cubic ScHfNiIr (F-43m), Mössbauer hyperfine parameters of 193Ir; r2SCAN; isomer shift against Ir metal (Ir) 2.29 mm/s
rhombohedral Co₂IrAl₄ (R-3m), Mössbauer hyperfine parameters of 193Ir; r2SCAN; isomer shift against Ir metal (Ir) 0.15 mm/s
tetragonal Nb₂Ir₂GaSb (I-42d), Mössbauer hyperfine parameters of 193Ir; r2SCAN; isomer shift against Ir metal (Ir) 1.22 mm/s
orthorhombic La₂Ru₄IrB₄ (Fmmm), Mössbauer hyperfine parameters of 193Ir; r2SCAN; isomer shift against Ir metal (Ir) 0.51 mm/s
tetragonal YNi₂IrB (P4/mmm), Mössbauer hyperfine parameters of 193Ir; r2SCAN; isomer shift against Ir metal (Ir) 0.94 mm/s
monoclinic Fe₃Ni₄Ir (C2/m), Mössbauer hyperfine parameters of 193Ir; r2SCAN; isomer shift against Ir metal (Ir) 0.82 mm/s
orthorhombic Ti₃IrN (Imma), Mössbauer hyperfine parameters of 193Ir; r2SCAN; isomer shift against Ir metal (Ir) 1.99 mm/s
tetragonal LaV₂Ir₂ (I4/mmm), Mössbauer hyperfine parameters of 193Ir; r2SCAN; isomer shift against Ir metal (Ir) 2.83 mm/s
cubic TiFeIrSn (F-43m), Mössbauer hyperfine parameters of 193Ir; r2SCAN; isomer shift against Ir metal (Ir) 0.21 mm/s
LaIr2Ga5 (Immm), 193Ir Mössbauer spectrum; r2SCAN; isomer shift against Ir metal (Ir) 0.52 mm/s
hexagonal IrNb₃Te₆ (P6₃22), Mössbauer hyperfine parameters of 193Ir; r2SCAN; isomer shift against Ir metal (Ir) -1.56 mm/s
orthorhombic Mg₂Ir₂Sn (Immm), Mössbauer hyperfine parameters of 193Ir; r2SCAN; isomer shift against Ir metal (Ir) 0.72 mm/s
cubic Fe₂IrSi (F-43m), Mössbauer hyperfine parameters of 193Ir; r2SCAN; isomer shift against Ir metal (Ir) 0.31 mm/s; quadrupole splitting (Ir) 0.00 mm/s
orthorhombic CuSnIrS₄ (Imma), Mössbauer hyperfine parameters of 193Ir; r2SCAN; isomer shift against Ir metal (Ir) -0.92 mm/s